Compound; Space group; Functional; Calculated bandgap energy [eV]
Pu1 Se2 Tl1; P6_3/mmc; HSE06; 1.72